Calculated properties

Ca₂Cu₃Zn [Fmmm] was studied in DFT-PBEsol, where its near-Fermi-level density of states (DOS, window half-width ≈ 0.4 eV) equals 0.461 states/eV per atom.
Sc₂MgAu₂ [P4/mbm] was studied in DFT-r2SCAN, where its resistivity–mean free path product along the worst axis equals 15.9 ×10⁻¹⁶ Ω m².
PtCuZn₂ [P4/mmm] was studied in DFT-r2SCAN, where its EFG V_zz (Cu) equals 4.28 ×10²¹ V/m², its copper electric field gradient (EFG) asymmetry parameter equals 0.00, its unsigned quadrupole coupling constant (QCC) of Cu equals 22.8 MHz, its highest nuclear quadrupole resonance frequency of copper equals 11.4 MHz, its EFG V_zz (Zn) equals 4.04 ×10²¹ V/m² and its zinc electric field gradient (EFG) asymmetry parameter equals 0.30.
amorphous Ti90Si10 oxide was studied in r2SCAN+rVV10 (remark: a learned potential made the glass; this method failed its lab check; its conductivities tend to be low), where its κ_AF at 600 K equals 1.39 W m⁻¹ K⁻¹.
Within r2SCAN with HSE06 band edges, a substitutional Pm impurity at the Na site in NaW₂O₅(AsO₄) [P2₁2₁2₁] (remark: further charges may be stable) is found to have a non-4f unpaired-electron count for net charge +2 of 0.00 and a non-4f unpaired-electron count for net charge +1 of 1.
Cs2Hg3Sn2S8 [P-1] was studied in MACE-MPA-0 (machine-learned potential) (remark: without LO-TO splitting), where its top zone-centre optical mode equals 338 cm-1.
Lu₂Fe₂O₇ [Fd-3m] was studied in r2SCAN+U, where its Lu 5d orbital occupancy per atom equals 1.1, its Lu 5d-band center vs. E_F (occupied states) equals -3.69 eV, its Lu 4f orbital occupancy per atom equals 14, its Lu 4f-band center vs. E_F (occupied states) equals -2.60 eV, its Fe 3d orbital occupancy per atom equals 5.6 and its Fe 3d-band center vs. E_F (occupied states) equals -6.25 eV.
Within HSE06, of the electrons alone, at long wavelengths, Ti₃Po₂O₁₀ [Pbcn] is found to have a RI of 2.518 and an optical anisotropy Δn of 0.115.
rhombohedral YOF (0001) with a tetragonal HfH₂ (101) overlayer was studied in r2SCAN+rVV10, where its minimum distance across the interface d_min equals 2.29 angstrom and its interface dipole (ID) equals 1.10 eV.
CsRbBeF₄ [P2₁/m] was studied in DFT-r2SCAN, where its C44 equals 7.2 GPa, its C55 equals 7.7 GPa, its C66 equals 6.8 GPa, its C15 equals -6.2 GPa, its C25 equals -2.6 GPa and its C35 equals -5.4 GPa.
In vacancy in In2Se3 [Cc] (site 4a at 0 0.08 0) was studied in r2SCAN+rVV10 with HSE06 band edges (remark: further charges may be stable), where its structural relaxation energy after a defect of charge +1 captures an electron equals 0.91 eV, its mean phonon energy E_ph for capture of an electron by the +1 charge state equals 13 meV, its lower bound on the electron–phonon coupling strength (Huang–Rhys S) for electron capture at defect charge +1 equals 70.8 and its classical CC-diagram barrier to nonradiative electron trapping by a defect of charge +1 equals 0.00 eV.
Within DFT-r2SCAN, Ti₃Fe₂Rh [P4/mmm] is found to have a resistivity–mean free path product along the worst axis of 13.5 ×10⁻¹⁶ Ω m² and a spin polarization of the current of 55 %.